Computed values

CoH in Fm-3m was studied in DFT (PBEsol) (remark: other calculations of this phase find no net moment), where its total spin moment equals 1.20 μB/formula unit.